Computed values

crystal, space group, functional, result
BC4CuN4, P-43m, r2SCAN, unit-cell volume (10 atoms) 156.1 Å³
ScIn2S4, Imma, MACE-MPA-0 (machine-learned potential), conventional cell volume (Z = 4) 662.5 Å³; volume per atom 23.66 Å³
FePt2Ni, P4/mmm, optPBE-vdW, unit-cell volume (Z = 1) 55.67 Å³; volume per atom 13.92 Å³
palladium boride Pd2B, I4/mcm, PET-MAD-S 1.6 (machine-learned potential), unit cell volume (12 atoms) 139.9 Å³